DFT results

Compound & Space group & System & Method & Remark & Result \\
\hline
K2ScRuO6 & Fm-3m & Ca substituting for Sc, 1 in 4 & r²SCAN+SOC & - & density of electronic states g(E) within roughly 0.4 eV on either side of the Fermi level 0.369 states/eV per atom \\
tetragonal intermetallic Nb₂WMo & No. 123 & - & OFR2 & - & density of electronic states g(E) within roughly 0.4 eV on either side of the Fermi level 0.695 states/eV per atom \\
Sc3IrZn2 & I4/mmm & +2% biaxial strain in the (001) plane, other dimensions held & r²SCAN & - & density of electronic states g(E) within roughly 0.4 eV on either side of the Fermi level 0.548 states/eV per atom; strain-induced change in total energy 10.01 meV/atom; average in-plane normal stress (+ tensile, − compressive) 4.519 GPa \\
tetragonal intermetallic Mg₂Pd₉Au & No. 123 & Au_Mg⁰, 24-atom cell & r²SCAN+SOC & - & density of electronic states g(E) within roughly 0.4 eV on either side of the Fermi level 0.875 states/eV per atom \\
CrPt3S8 & C2/m & - & vdW-DF-cx & - & density of electronic states g(E) within roughly 0.4 eV on either side of the Fermi level 0.272 states/eV per atom; spin polarization ratio near the Fermi energy 29.69 %; highest spin moment of any atom 2.593 Bohr magnetons \\
orthorhombic intermetallic Au₃Ag & No. 65 & - & MS-PBEl & - & density of electronic states g(E) within roughly 0.4 eV on either side of the Fermi level 0.298 states/eV per atom \\
Cu3Au-type Pt₃Ti & - & - & OFR2 & doubtful: the average over energy may be far from the value at the Fermi level itself, and can even change the other way & density of electronic states g(E) within roughly 0.4 eV on either side of the Fermi level 0.689 states/eV per atom \\
Ba3SrAu2O & P1 & - & r²SCAN & - & density of electronic states g(E) within roughly 0.4 eV on either side of the Fermi level 0.688 states/eV per atom \\